DFT results

Compound, Space group, Theory, Remark, Result
trigonal CsRb2KS4, "P3m1, no. 156", r²SCAN+rVV10, -, net moment per formula unit 0.00 μB
rhombohedral Bi2MgS4, "R-3m, no. 166", HSE06+D3, -, net moment 0.00 μB/formula unit
LiCuGa2Se4, Pc, r²SCAN+rVV10, -, total magnetic moment per formula unit 0.00 μB
tetragonal NaLaCuTe4, "P4/nmm, no. 129", r2SCAN meta-GGA, -, magnetic moment per formula unit 0.00 μB
monoclinic Ba3ZnSi2, "P2_1/c, no. 14", HSE06 hybrid DFT, -, magnetic moment 0.00 μB per formula unit
Sr2BiF8, Immm, r2SCAN meta-GGA, -, total magnetic moment per formula unit 0.00 μB
rhombohedral trinickel disulfide, "R32, no. 155", DFT (PBE), -, magnetic moment per formula unit 0.00 μB
hexagonal NaBeSb, "P6_3/mmc, no. 194", r2SCAN meta-GGA, -, net magnetic moment 0.00 μB per formula unit
LiMgTa2S4Cl, P-6c2, r2SCAN meta-GGA, -, magnetic moment 0.00 μB per formula unit
monoclinic Pd4Pt3Ag2, "C2/m, no. 12", r2SCAN meta-GGA, -, total magnetic moment 0.92 μB per formula unit
tetragonal MnPdHg8, "I4/mmm, no. 139", r2SCAN meta-GGA, -, net moment per formula unit 0.00 μB
rhombohedral TiCrN2, "R-3m, no. 166", DFT-LDA, -, magnetic moment 1.94 μB/formula unit
L12 Fe3Ga, Pm-3m, WC, -, net moment per formula unit 6.82 μB
hexagonal Sc2Zr2Mn3Fe3Ru2, "P-6m2, no. 187", r2SCAN meta-GGA, -, magnetic moment 8.83 μB per formula unit
cubic CrFe3Te4, "P-43m, no. 215", OFR2, doubtful; another spin order may be lower, total spin moment 6.56 μB/formula unit
cubic antiperovskite Fe3ZnC, -, DFT-LDA, -, net magnetic moment 4.10 μB/formula unit